Simulation summary

Crystal, Space group, Functional, Result
Nb₂O₅ (diniobium pentoxide), "Pmmn, No. 59", PET-OMAD-S (machine-learned potential), conventional cell volume (Z = 2) 195.1 Å³; volume per atom 13.94 Å³
Mn₄Co₃Al, "R3m, No. 160", DFT-r2SCAN, unit-cell volume (hexagonal axes) 292.6 Å³; number of formula units Z 3; volume per atom 12.19 Å³
KNa₂Au₃As₂, "R-3m, No. 166", LAK, unit-cell volume (hexagonal axes) 623.0 Å³; number of atoms in the cell 24
Rb₃Fe₂GaO₆, "P222₁, No. 17", DFT-r2SCAN, conventional cell volume 797.8 Å³; number of atoms in the cell 48; volume per atom 16.62 Å³